Calculated properties

Calculations on V6FePt (Pm-3) with DFT (r2SCAN) yield an energy above the convex hull of 15 meV per atom, a cohesive energy per atom of 5.09 eV per atom, a DOS at the Fermi level of 0.65 per eV per atom, a bare Sommerfeld coefficient of 12.24 mJ/(mol K²), a mass per unit volume of 8.78 g/cc and a formation energy with SOC of -0.303 eV per atom. With DFT (r2SCAN), we obtain for La8Rh3Ir2 (C2/m) an energy above the convex hull of 23 meV per atom, a cohesive energy per atom of 5.46 eV per atom, a DOS at the Fermi level of 0.72 per eV per atom, a bare Sommerfeld coefficient of 22.0 mJ/(mol K²), a mass per unit volume of 7.29 g/cc and a formation energy with SOC of -0.672 eV per atom.